- 3R-molybdenum diselenide (space group R3m): r2SCAN+D3(BJ) unit cell volume (hexagonal axes, Z = 3) 184.1 Å³
- chalcopyrite silver aluminium sulfide: PET-OMat-S (machine-learned potential) cell volume (Z = 4) 346.1 Å³